With PET-OMAD-S (machine-learned potential), we obtain for wurtzite indium arsenide in P63mc a volume of the unit cell (Z = 2) of 113.1 Å³.
Calculations on Zn2SiO4 in I-42m with PBEsol yield a volume of the unit cell (14 atoms) of 171.8 Å³ and a volume per atom of 12.27 Å³.
With r²SCAN+rVV10, we obtain for monoclinic Ba2Mo3O10 in C2/m a unit cell volume of 800.4 Å³, a number of atoms in the cell of 60 and a volume per atom of 13.34 Å³.
Calculations on orthorhombic arsenic pentoxide with r2SCAN yield a unit-cell volume (28 atoms) of 342.7 Å³.
Calculations on rhombohedral Nb5V2 in R-3m with OFR2 yield a conventional cell volume (hexagonal axes) of 344.6 Å³ and a number of atoms in the cell of 21.
Calculations on rhombohedral Rb2PaW3O12 in R-3m with r2SCAN yield a unit-cell volume (hexagonal axes) of 879.1 Å³, a number of formula units Z of 3 and a volume per atom of 16.28 Å³.
Calculations on tetragonal Ti2GeSiO8 in I-4 with SevenNet-0 (machine-learned potential) yield a unit cell volume of 226.8 Å³, a number of atoms in the cell of 24 and a volume per atom of 9.449 Å³.
Calculations on monoclinic LaN2 in C2/c with r2SCAN yield a conventional cell volume (12 atoms) of 175.8 Å³ and a volume per atom of 14.65 Å³.
Calculations on trigonal Tl3In2F7 in P312 with optB86b-vdW yield a unit cell volume (12 atoms) of 253.8 Å³.
Calculations on monoclinic Zn2HgSe2Te in Cm with PET-OMat-S (machine-learned potential) yield a unit cell volume (Z = 2) of 332.8 Å³.
Calculations on tetragonal Ta3Ir4Al2Sb3 in P4/mmm with r²SCAN+rVV10 yield a unit-cell volume of 208.1 Å³ and a number of formula units Z of 1.
With PBE, we obtain for Ta3B2 in P4/mbm a unit cell volume (Z = 2) of 127.1 Å³.
With r2SCAN, we obtain for TaW4MoAs6 in P3m1 a unit-cell volume of 212.9 Å³ and a number of atoms in the cell of 12.
Calculations on orthorhombic V4MoWNi2 in Cmmm with HSE06 yield a volume of the unit cell of 208.6 Å³, a number of formula units Z of 2 and a volume per atom of 13.04 Å³.
With r²SCAN+U, we obtain for La4Cu2O9 in Pbcn a unit cell volume (Z = 4) of 887.4 Å³.
With r2SCAN, we obtain for cubic CoAcO3 in Pm-3m a unit cell volume (5 atoms) of 59.25 Å³.
With PBEsol, we obtain for rhombohedral NaLiCaMgBr6 in R3 a unit cell volume (hexagonal axes) of 809.5 Å³ and a number of atoms in the cell of 30.
Calculations on Ga2TeSe4 in I4/m with HSE06 yield a volume of the unit cell (14 atoms) of 379.8 Å³ and a volume per atom of 27.13 Å³.
Calculations on Rb2SnGe3O9 in P63/m with r2SCAN yield a volume of the unit cell (Z = 2) of 464.1 Å³.
With PBE, we obtain for In in Im-3m a volume of the unit cell of 55.46 Å³ and a number of atoms in the cell of 2.
Calculations on Ruddlesden-Popper Sr3Mo2O7 in I4/mmm with revPBE yield a conventional cell volume (24 atoms) of 336.1 Å³ and a volume per atom of 14.00 Å³.
With HSE12s, we obtain for tetragonal Pt4Pb in I4/m a unit cell volume (Z = 2) of 165.3 Å³.
Calculations on rock-salt ZrC in Fm-3m with PBE yield a unit cell volume (Z = 4) of 104.4 Å³.
Calculations on rock-salt lanthanum monotelluride in Fm-3m with r2SCAN yield a conventional cell volume of 273.0 Å³ and a number of atoms in the cell of 8.
With r2SCAN, we obtain for BaAg2Sn2 in I4/mmm a cell volume V of 270.4 Å³ and a number of atoms in the cell of 10.
Calculations on tetragonal Cs3Br2Cl3 in P4/mmm with r2SCAN yield a conventional cell volume of 354.2 Å³, a number of atoms in the cell of 8 and a volume per atom of 44.27 Å³.
With PBEsol, we obtain for cubic Co3Ga in Fm-3m (remark: doubtful) a volume of the conventional unit cell (Z = 4) of 176.6 Å³.
Calculations on rhombohedral Ta3Nb3Pt2 in R32 with PET-OMAD-S (machine-learned potential) yield a cell volume (hexagonal axes) of 405.5 Å³, a number of atoms in the cell of 24 and a volume per atom of 16.90 Å³.
With r2SCAN, we obtain for MnH3AsO6 in P63 a unit-cell volume of 195.6 Å³ and a number of atoms in the cell of 22.
Calculations on tetragonal CoTiAl2 in P4/mmm with PBE yield a cell volume V (4 atoms) of 55.53 Å³.
With HSE06+D3(BJ), we obtain for triclinic C20H16Cl4Cu4As4 in P-1 a cell volume V (48 atoms) of 604.8 Å³.
Calculations on Sr2Cu3Ge in R-3m with r2SCAN yield a cell volume (hexagonal axes, Z = 3) of 355.5 Å³.